Computed values

Calculations on InCr4Se8 (space group F-43m) with DFT-r2SCAN yield an electronic DOS at the Fermi energy of 0.61 per eV per atom.
Calculations on HfTiN<sub>2</sub> (space group No. 166) with DFT-r2SCAN yield an electronic DOS at the Fermi energy of 0.39 per eV per atom.
With DFT-r2SCAN, we obtain for TaCuSi (space group No. 74) an electronic DOS at the Fermi energy of 0.12 per eV per atom.
With r2SCAN+rVV10, we obtain for La3GeN (space group P4/mbm) an electronic DOS at the Fermi energy of 0.60 per eV per atom.
With DFT-r2SCAN, we obtain for SrCaRhCu (space group Amm2) an electronic DOS at the Fermi energy of 0.36 per eV per atom.
Calculations on Co<sub>2</sub>Te<sub>3</sub> (space group No. 167) with DFT-r2SCAN yield an electronic DOS at the Fermi energy of 0.29 per eV per atom.
With DFT-r2SCAN, we obtain for MgAl5 (space group P-6m2) an electronic DOS at the Fermi energy of 0.34 per eV per atom.
Calculations on Mg2Pt (space group Pnma) with DFT-r2SCAN yield an electronic DOS at the Fermi energy of 0.30 per eV per atom.